DFT results

We ran r2SCAN+rVV10 shifted to the HSE06 gap on rhombohedral TlLuSe2 (space group #166) and found that its refractive index at 589 nm (across c) is 2.98 and its refractive index at 589 nm (along c) is 3.14. We ran PBEsol on CrB-type CaSi (space group Cmcm) and found that its theoretical band gap is 0.00 eV. We ran r2SCAN+rVV10 on monoclinic TiSnSe4 (space group #10) and found that its permittivity at 633 nm (ε1) is 4.2 and its permittivity at 633 nm (ε2) is 10. When orthorhombic Ni2SbAs (space group #57) is calculated with HSE06, the theoretical band gap with spin-orbit coupling is 0.00 eV. We ran r2SCAN with HSE06 band edges on Ge on N's site in Ge2ON2 (space group Cmc21) and found that its zero phonon line (hole capture at charge -1) is 2.39 eV, its relaxation energy (hole capture at charge -1) is 0.72 eV, its mean phonon energy (hole capture at charge -1) is 47 meV, its lower bound on the Huang Rhys factor (hole capture at charge -1) is 15.4, its classical barrier to nonradiative capture (hole capture at charge -1) is 0.97 eV and its emission peak if radiative (hole capture at charge -1) is 1.67 eV. When rhombohedral Nb7Rh (space group #166) is calculated with r²SCAN, the bulk modulus is 190 GPa. When cubic La7ScAl8O24 (space group #221) is calculated with r2SCAN shifted to the HSE06 gap, the onset of direct absorption at 10 per μm is 4.72 eV, the direct absorption at 589 nm is 0.00 per μm and the efficiency of an ideal solar cell 0.5 μm thick by direct absorption is 0.0 %. When cubic CaHe2HfF6 (space group #225) is calculated with PET-MAD-S 1.6 (machine-learned potential) (remark: without LO-TO splitting), the highest zone-center phonon is 606 cm⁻¹. We ran r2SCAN + spin-orbit coupling on tetragonal CeCuNTe (space group #129) and found that its valence spin splitting is 0.00 meV, its valence spin splitting coefficient α is 0.00 eV Å, its conduction spin splitting is 0.00 meV and its conduction spin splitting coefficient α is 0.00 eV Å. When monoclinic Sc3AsTe3 (space group #11) is calculated with r2SCAN+rVV10, the bulk modulus is 52 GPa. We ran r2SCAN+rVV10 on hexagonal Ba3Fe3Se7 (space group #186) and found that its mean Bader charge (Ba) is 1.47 e, its mean Bader charge (Fe) is 0.92 e and its mean Bader charge (Se) is -1.02 e. When trigonal Bi2Ge2Te5 is calculated with r2SCAN+D4 with the gap of HSE06, with independent particles, the film's extinction coefficient k at 193 nm is 1.10 and the film's refractive index n at 193 nm is 1.09. When orthorhombic La3Ir2Pd2Si4 (space group #71) is calculated with r²SCAN, the unscreened plasma energy of free electrons is 2.85 eV, the least unscreened plasma energy over polarisations is 2.54 eV, the lowest plasmon is 14.58 eV, the sunlight absorbed by an opaque piece is 50 %, the daylight through a 10 nm film is 37 % and the width of hyperbolic range is 0.00 eV. We ran r²SCAN on orthorhombic Zr2Rh5Ge (space group #55) and found that its mean interband ε2 from 800 to 2500 nm is 25. We ran HSE06 on trigonal Dy2CF2 (space group #164) (remark: 4f levels left out) and found that its theoretical least direct gap is 2.05 eV. When NaRuOBr4 (space group C2/m) is calculated with r2SCAN+rVV10 (remark: the magnetic order is undecided), the magnetic moment is 0.00 μB per atom. We ran PET-OMAD-S+D3(BJ) (machine-learned potential) on trigonal Sr2SeI2 (space group #164) (lattice parameters set to Sr2TeI2 values) and found that its lowest optical phonon at the zone centre (negative if imaginary) is 43.15 cm⁻¹. We ran r2SCAN and HSE06 on hexagonal La3FeInS7 (space group #173) and found that its highest polar longitudinal frequency is 371 cm-1. We ran PBEsol on LaAuS2 (space group P21/m) and found that its shortest distance from La to its first shell of neighbours is 2.861 Å and its longest distance from La to its first shell of neighbours is 2.883 Å. We ran r2SCAN+rVV10 on monoclinic KTlSiTe2Se (space group #12) and found that its electrons per atom (filled shells, Te 5s) is 1.8, its band centre from the valence band top (filled shells, Te 5s) is -10.41 eV, its electrons per atom (filled shells, Te 5p) is 4.4, its band centre from the valence band top (filled shells, Te 5p) is -1.87 eV, its electrons per atom (filled shells, Se 4p) is 4.6 and its band centre from the valence band top (filled shells, Se 4p) is -2.02 eV. When Ag2In2Te3Se (space group C2) is calculated with r2SCAN+rVV10, the gap slope with pressure is 43.3 meV/GPa, the theoretical gap slope with log volume is -2.01 eV, the theoretical least direct gap slope with log volume is -2.01 eV and the hydrostatic bulk modulus is 46.4 GPa. When orthorhombic Sc2MgIn5 (space group #55) is calculated with r²SCAN, the states at the Fermi level is 0.37 per eV per atom. When hexagonal ThCu2 (space group #191) is calculated with r²SCAN, the superconducting temperature at other mu star (0.10) is 1.0 K and the superconducting temperature at other mu star (0.16) is 0.28 K. We ran r2SCAN+rVV10 on hexagonal Ni2AsTe2 (space group #194) and found that its wavelength (dip in reflectance) is 620 nm and its reflectance (dip in reflectance) is 59 %. We ran MACE-MPA-0 (machine-learned potential) on HfNiCuAl (space group F-43m) and found that its bulk modulus is 151 GPa. We ran r2SCAN+rVV10 on the 121Sb Mössbauer spectrum of orthorhombic Hg2SbBr (space group #51) and found that its isomer shift against InSb (Sb) is 0.34 mm/s, its quadrupole coupling (Sb) is -3.52 mm/s, its field gradient Vzz (Sb) is 8.02 ×10²¹ V/m² and its field gradient's asymmetry (Sb) is 0.66. When the (001) surface of Ba2V2Te2O11 (space group P21/m) (ending in O over V, 2 O, O, BaO and 2 Te) is calculated with r²SCAN, the surface energy is 0.48 J/m². When tetragonal CaMnFeP2 (space group #119) is calculated with r²SCAN (remark: metallic, and in good metals electrons carry most of the heat), the bulk over shear modulus is 1.61, the longitudinal sound speed is 4.73 km/s, the transverse sound speed is 2.76 km/s, the mean sound speed is 3.06 km/s, the Debye temperature is 356 K and the minimum lattice thermal conductivity is 0.87 W/(m K). We ran r²SCAN on tetragonal ScMo2Al (space group #99) and found that its elastic constant (C11) is 287 GPa, its elastic constant (C12) is 79.4 GPa, its elastic constant (C13) is 97.2 GPa, its elastic constant (C33) is 176 GPa, its elastic constant (C44) is 106 GPa and its elastic constant (C66) is 94.1 GPa. When PbS (110) covered by GaSb (110), lattice match 3 is calculated with r2SCAN+rVV10 with HSE06 band edges, the valence offset (film less substrate) is 0.726 eV and the conduction offset (film less substrate) is 0.897 eV. When N on O's site next to interstitial H in rutile GeO2 (space group P42/mnm) is calculated with PBE0 (remark: N_O–H_i(+4) may not be converged), the transition level above valence band (+4/+1) is 0.52 eV. We ran HSE06 on RaSrN4 (space group C2) and found that its theoretical least direct gap is 0.87 eV.